Crystal & Symmetry & Case & Method & Work function φ [eV] \\
\hline
YMgGa (11$\bar{2}$1) & P$\bar{6}$2m & terminated by 2 Ga, with 2 Y beneath & r2SCAN & 3.9 \\